Computed values

Crystal & Symmetry & Theory & Remark & Net moment [μB per formula unit] \\
\hline
HfFe4Co & F-43m & HSE & - & 12.46 \\
NbFe & Pm-3m & LDA & - & 0.93 \\
Sc3MoO7 & C2221 & r2SCAN+U & - & 1.00 \\
Mn2InN & P63/mmc & r²SCAN & - & 0.00 \\
LaRuSiO5 & P-1 & HSE & - & 0.00 \\
Na2ZnSn & Cmcm & r²SCAN & - & 0.00 \\
CoFe & C2/m & GGA-PBE & - & 4.34 \\
KEuAsSe3 & P21/c & r2SCAN+rVV10 & the magnetic order is undecided & 7.00 \\
BaMnP & P4/nmm & GGA-PBEsol & other calculations of this phase find no net moment & 1.48 \\
half-Heusler TiCoSn & - & rVV10 & - & 0.8 \\
KAgCdTe2 & I-4m2 & GGA-PBEsol & - & 0.00 \\
CoPd & Pm-3m & r²SCAN & other calculations of this phase find no net moment & 2.39 \\
CaPdF6 & R-3 & PBE0 & - & 0.00 \\
CaInSe2 & P4/nmm & r2SCAN+rVV10 & - & 0.00 \\
Tl4Nb4O13 & Pmma & r2SCAN+rVV10 & - & 0.00 \\
Li2MgSiPo4 & I-4 & r²SCAN & - & 0.00 \\
VCrB4 & Pmmm & TM & another spin order may be lower & 1.12 \\
Mn2NiGe & P4/mmm & r2SCAN+rVV10 & other calculations of this phase find no net moment & 7.69 \\
Co2Pt4Ni3 & C2/m & BEEF-vdW & - & 7.16 \\
GeTe2 & Pc & r2SCAN+D4 & - & 0.00 \\
BaSrMnSbO6 & F-43m & mBEEF & another spin order may be lower & 4.0 \\
CrMnP2 & Pmn21 & r²SCAN & - & 1.01 \\
Na3Fe2N4 & P-1 & r²SCAN & - & 0.00 \\
Fe3(H2PO4)(PO4)(OH)5·H2O & Cm & r2SCAN+rVV10 & - & 0.00 \\